{"compound": "Ni3MnO4", "space_group": "Cmmm", "method": "r2SCAN+U", "enthalpy of formation [eV/atom]": -1.41}
{"compound": "NaMnCl3", "space_group": "R-3", "method": "r2SCAN+U", "remark": "the magnetic order is undecided", "largest site-resolved magnetic moment [μ_B]": 4.50, "saturation magnetization [T]": 0.00, "energy advantage of parallel spin alignment over the best alternative arrangement [meV per magnetic atom]": 0.0}
{"compound": "Tm2Te4O11", "space_group": "C2/c, no. 15", "method": "r2SCAN+rVV10", "remark": "4f moments left out", "magnetic moment [μ_B/atom]": 0.00}
{"compound": "fluorite-type cobalt disilicide", "system": "-2.25% biaxial (111) strain at constant perpendicular cell length", "method": "GFN1-xTB (tight binding)", "lowest optical phonon frequency at Γ (imaginary shown as negative) [cm⁻¹]": 350.2}